Computed values

Q: What does DFT (r2SCAN) give for Co2GaLa6 [Immm]?
A: The resistivity times mean free path along worst axis is 37.2 ×10⁻¹⁶ Ω m².

Q: What does DFT (r2SCAN) give for Al3Ho [R-3m]?
A: The resistivity times mean free path along worst axis is 19.5 ×10⁻¹⁶ Ω m².

Task: estimate the DFT (r2SCAN) result for CaZn2GaAl [I-4m2].
Answer: resistivity times mean free path along worst axis 13.2 ×10⁻¹⁶ Ω m²

Task: estimate the DFT (r2SCAN) result for SrRh2H7 [Cmmm].
Answer: resistivity times mean free path along worst axis 293 ×10⁻¹⁶ Ω m²

Task: estimate the DFT (r2SCAN) result for Ca2Pt2Sb [C2/c].
Answer: resistivity times mean free path along worst axis 59.6 ×10⁻¹⁶ Ω m²

Q: What does DFT (r2SCAN) give for Mg2NiSi [P63/mmc]?
A: The resistivity times mean free path along worst axis is 20.2 ×10⁻¹⁶ Ω m².

Q: What does DFT (r2SCAN) give for CaPt4Y3 [I4/mmm]?
A: The resistivity times mean free path along worst axis is 11.1 ×10⁻¹⁶ Ω m².

Task: estimate the DFT (r2SCAN) result for YSiB [P-6m2].
Answer: resistivity times mean free path along worst axis 28.2 ×10⁻¹⁶ Ω m²

Q: What does DFT (r2SCAN) give for Ca2PdPt3Si4 [P-4m2]?
A: The resistivity times mean free path along worst axis is 58.1 ×10⁻¹⁶ Ω m².

Task: estimate the DFT (r2SCAN) result for B12CaLa [P4/mmm].
Answer: resistivity times mean free path along worst axis 32.1 ×10⁻¹⁶ Ω m²

Q: What does DFT (r2SCAN) give for Cu2Pt3 [P-3m1]?
A: The resistivity times mean free path along worst axis is 10.0 ×10⁻¹⁶ Ω m².

Q: What does DFT (r2SCAN) give for C6HfTa5 [C2/m]?
A: The resistivity times mean free path along worst axis is 10.2 ×10⁻¹⁶ Ω m².

Q: What does DFT (r2SCAN) give for Mg4Sc5 [I4/mmm]?
A: The resistivity times mean free path along worst axis is 26.9 ×10⁻¹⁶ Ω m².

Q: What does DFT (r2SCAN) give for InY6Zn5 [Immm]?
A: The resistivity times mean free path along worst axis is 18.7 ×10⁻¹⁶ Ω m².

Q: What does DFT (r2SCAN) give for PtRh2Sc4Zn [R-3m]?
A: The resistivity times mean free path along worst axis is 13.7 ×10⁻¹⁶ Ω m².

Task: estimate the DFT (r2SCAN) result for Ag3RhSc4 [P4/mmm].
Answer: resistivity times mean free path along worst axis 10.6 ×10⁻¹⁶ Ω m²